Simulation summary

## ZrF4 [P42/m], at 600 K
r²SCAN results
phonon frequency below which 50% of the heat is carried: 73 1/cm
phonon frequency below which 90% of the heat is carried: 155 1/cm

## CaTi₂O₅ [Pmmn], at 300 K
r²SCAN results
phonon frequency below which 50% of the heat is carried: 104 1/cm
phonon frequency below which 90% of the heat is carried: 400 1/cm

## Hg₂Ge₂As₃P [C2], at 300 K
r2SCAN+rVV10 results
phonon frequency below which 50% of the heat is carried: 33 1/cm
phonon frequency below which 90% of the heat is carried: 108 1/cm

## IrAsSe [Pca21], at 600 K
r²SCAN results
phonon frequency below which 50% of the heat is carried: 73 1/cm
phonon frequency below which 90% of the heat is carried: 144 1/cm

## Li₄Ca₂MgSi₂N₆ [C2/m], at 300 K
r²SCAN results
phonon frequency below which 50% of the heat is carried: 123 1/cm
phonon frequency below which 90% of the heat is carried: 281 1/cm

## Y₃InS₆ [Pnnm], at 600 K
r²SCAN results
phonon frequency below which 50% of the heat is carried: 58 1/cm
phonon frequency below which 90% of the heat is carried: 163 1/cm

## BaZnOTe [P6₃mc], at 300 K
r2SCAN+rVV10 results
phonon frequency below which 50% of the heat is carried: 44 1/cm
phonon frequency below which 90% of the heat is carried: 105 1/cm

## Sc₂Se₃ [P2₁/m], at 600 K
r2SCAN+rVV10 results
phonon frequency below which 50% of the heat is carried: 43 1/cm
phonon frequency below which 90% of the heat is carried: 124 1/cm

## Ba₂ZnBi₂ [Ibam], at 300 K
r2SCAN+rVV10 results
phonon frequency below which 50% of the heat is carried: 30 1/cm
phonon frequency below which 90% of the heat is carried: 63 1/cm

## Fe₂Ge₃O₈ [C2/m], at 600 K
r2SCAN+U results
phonon frequency below which 50% of the heat is carried: 71 1/cm
phonon frequency below which 90% of the heat is carried: 211 1/cm

## NiTi₄(PO₄)₆ [R3̄], at 600 K
r2SCAN+U results
phonon frequency below which 50% of the heat is carried: 69 1/cm
phonon frequency below which 90% of the heat is carried: 340 1/cm

## AgSe3I [Pmna], at 300 K
r2SCAN+rVV10 results
phonon frequency below which 50% of the heat is carried: 18 1/cm
phonon frequency below which 90% of the heat is carried: 41 1/cm